compound  symmetry  case  method  remark  result
Hf3Fe2Ni  P4/mmm, tetragonal  -  PBEsol+DMFT  -  electronic heat capacity coefficient γ 14.328 mJ/(mol K²)
Ba4Pd3  I-43d, cubic  -  r2SCAN meta-GGA  -  energy above hull 19 meV/atom; cohesive energy 3.43 eV/atom; states at Fermi level 0.41 per eV per atom; unenhanced Sommerfeld coefficient 6.79 mJ/(mol K²); density 6.10 g/cm³
Cu2NpRuO8  Cmmm, orthorhombic  -  r2SCAN meta-GGA  -  energy above hull 28 meV/atom; cohesive energy 4.97 eV/atom; states at Fermi level 0.18 per eV per atom; unenhanced Sommerfeld coefficient 5.0 mJ/(mol K²); density 7.47 g/cm³; formation energy with spin-orbit coupling -1.558 eV/atom
TiRu2Ge  P4/mmm, tetragonal  -  DFT (PBEsol)  doubtful: the result may have an error that comes from the set-up or the analysis  heat capacity at constant pressure at 300 K 93.00 J/(mol K); entropy at 298.15 K 110.28 J/(mol K)
HfNb2CN2  Immm  on the lattice of HfZr2CN2  PBEsol+DMFT  -  electronic heat capacity coefficient γ 4.698 mJ/(mol K²)
Sr6SnO8  Fm-3m, cubic  -  r2SCAN meta-GGA  -  vibrational entropy (50 K) 27 J/(mol K); vibrational entropy (100 K) 102 J/(mol K); vibrational entropy (200 K) 256 J/(mol K); vibrational entropy (298 K) 378 J/(mol K); vibrational entropy (600 K) 620 J/(mol K); vibrational entropy (1000 K) 806 J/(mol K)
quadruple perovskite YCu3Fe4O12  Im-3, cubic  -  r2SCAN+U  -  vibrational entropy (50 K) 14 J/(mol K); vibrational entropy (100 K) 74 J/(mol K); vibrational entropy (200 K) 222 J/(mol K); vibrational entropy (298 K) 358 J/(mol K); vibrational entropy (600 K) 656 J/(mol K); vibrational entropy (1000 K) 900 J/(mol K)
RhCo3(110) surface  P4/mmm, tetragonal  slab thickness = 3.6 Å  PBEsol+DMFT  -  electronic heat capacity coefficient γ 153.52 mJ/(mol K²)